[DFT-r2SCAN] Ta2Nb2P3S (space group P-6m2), partner: Cu(111): adhesion work on the Cu(111) surface (r2SCAN meta-GGA) = 1.24 J m-2, wetting ratio W_ad/2γ with Cu(111) (r²SCAN) = 0.39, interfacial energy with Cu(111) (r2SCAN) = 1.92 J m-2